Rb$_{2}$MoCl$_{6}$ (space group R$\bar{3}$m) by r2SCAN+U+rVV10 shifted to the HSE06 gap → direct-transition absorption coefficient α(589 nm) 0.0075 per μm, maximum theoretical PV efficiency for a 0.5-micrometer-thick absorber (direct absorption only) 16.2 %